First-principles data

r²SCAN+U+rVV10 predicts that rubidium potassium chromium bromide (Rb2KCrBr6) in P21/c has an EFG Vzz (Rb) of -1.83 ×10²¹ V/m², an electric field gradient asymmetry η at the rubidium nucleus of 0.28, an abs(CQ) for Rb of 5.92 MHz, a highest ν_NQR(Rb) of 3.00 MHz, an EFG Vzz (K) of -0.29 ×10²¹ V/m² and an electric field gradient asymmetry η at the potassium nucleus of 0.79.
r²SCAN+SOC predicts that neutral antisite Ti on the Ta sublattice (next to 1 Ti and 7 W) in TiTa6W5 intermetallic in Immm (24-atom cell, chemical potentials of the pure elements) has a defect formation energy of 0.4 eV.